{"formula": "Hf3ZrO8", "sg": "P2/m", "xc": "PET-OMat-S (machine-learned potential)", "cell volume [Å³]": 153.5, "number of atoms in the cell": 12}
{"formula": "Tl2C2O5", "sg": "C2/c", "xc": "r2SCAN+rVV10", "cell volume [Å³]": 539.6, "number of atoms in the cell": 36}
{"formula": "MnPd3Cu2", "sg": "P-3m1", "xc": "r2SCAN meta-GGA", "cell volume [Å³]": 82.56, "number of atoms in the cell": 6}
{"formula": "wurtz-kesterite Li2ZnSnSe4", "xc": "RPBE", "cell volume [Å³]": 428.5, "number of formula units Z": 2}